First-principles data

GaAl2N3 (Cm), valence-band holes by HSE06+SOC → Seebeck coefficient S at T = 600 K and doping concentration 1e+18 cm⁻³ 748 μV/K, Seebeck coefficient S at T = 600 K and doping concentration 1e+19 cm⁻³ 550 μV/K, Seebeck coefficient S at T = 600 K and doping concentration 1e+20 cm⁻³ 353 μV/K, Seebeck coefficient S at T = 600 K and doping concentration 1e+21 cm⁻³ 170 μV/K
SrCaAs2 (P-62m), electrons by HSE06+SOC → Seebeck coefficient S at T = 600 K and doping concentration 1e+18 cm⁻³ -601 μV/K, Seebeck coefficient S at T = 600 K and doping concentration 1e+19 cm⁻³ -448 μV/K, Seebeck coefficient S at T = 600 K and doping concentration 1e+20 cm⁻³ -250 μV/K, Seebeck coefficient S at T = 600 K and doping concentration 1e+21 cm⁻³ -63 μV/K
Al2Si2O5(OH)4 (P1), electrons by r2SCAN+SOC → Seebeck coefficient S at T = 600 K and doping concentration 1e+18 cm⁻³ -491 μV/K, Seebeck coefficient S at T = 600 K and doping concentration 1e+19 cm⁻³ -296 μV/K, Seebeck coefficient S at T = 600 K and doping concentration 1e+20 cm⁻³ -122 μV/K
AgSnF5 (C2/c), valence-band holes by r2SCAN+SOC (remark: The holes are so heavy that they may hop rather than move in bands, which the calculation assumes) → Seebeck coefficient S at T = 600 K and doping concentration 1e+18 cm⁻³ 862 μV/K, Seebeck coefficient S at T = 600 K and doping concentration 1e+19 cm⁻³ 663 μV/K, Seebeck coefficient S at T = 600 K and doping concentration 1e+20 cm⁻³ 465 μV/K, Seebeck coefficient S at T = 600 K and doping concentration 1e+21 cm⁻³ 266 μV/K
Rb2AgNbS4 (Fddd), valence-band holes by HSE06+SOC → Seebeck coefficient S at T = 600 K and doping concentration 1e+18 cm⁻³ 727 μV/K, Seebeck coefficient S at T = 600 K and doping concentration 1e+19 cm⁻³ 528 μV/K, Seebeck coefficient S at T = 600 K and doping concentration 1e+20 cm⁻³ 332 μV/K, Seebeck coefficient S at T = 600 K and doping concentration 1e+21 cm⁻³ 151 μV/K
BaHfV2O8 (P-3m1), free carriers (electrons) by HSE06+SOC → Seebeck coefficient S at T = 600 K and doping concentration 1e+18 cm⁻³ -673 μV/K, Seebeck coefficient S at T = 600 K and doping concentration 1e+19 cm⁻³ -475 μV/K, Seebeck coefficient S at T = 600 K and doping concentration 1e+20 cm⁻³ -284 μV/K, Seebeck coefficient S at T = 600 K and doping concentration 1e+21 cm⁻³ -127 μV/K
lithium pyrosilicate (Li6Si2O7) (P-421m), valence-band holes by r2SCAN+SOC (remark: The holes are so heavy that they may hop rather than move in bands, which the calculation assumes) → Seebeck coefficient S at T = 600 K and doping concentration 1e+18 cm⁻³ 850 μV/K, Seebeck coefficient S at T = 600 K and doping concentration 1e+19 cm⁻³ 652 μV/K, Seebeck coefficient S at T = 600 K and doping concentration 1e+20 cm⁻³ 454 μV/K, Seebeck coefficient S at T = 600 K and doping concentration 1e+21 cm⁻³ 256 μV/K
chalcopyrite zinc silicon phosphide (I-42d), free carriers (electrons) by HSE06+SOC → Seebeck coefficient S at T = 600 K and doping concentration 1e+18 cm⁻³ -562 μV/K, Seebeck coefficient S at T = 600 K and doping concentration 1e+19 cm⁻³ -368 μV/K, Seebeck coefficient S at T = 600 K and doping concentration 1e+20 cm⁻³ -194 μV/K, Seebeck coefficient S at T = 600 K and doping concentration 1e+21 cm⁻³ -67 μV/K